DFT results

Calculations on ScCuSnS₃ (Cmc2₁, #36) with r2SCAN yield a unit-cell volume (Z = 4) of 489.5 Å³ and a volume per atom of 20.40 Å³.
With r2SCAN, we obtain for MgYZn₂Ga (I-4m2, #119) a cell volume (10 atoms) of 191.4 Å³ and a volume per atom of 19.14 Å³.